First-principles data

Task: estimate the r²SCAN result for monoclinic Sr2La14Cu5Zn3O32 (No. 6).
Answer: unit cell volume (56 atoms) 763.8 Å³ and volume per atom 13.64 Å³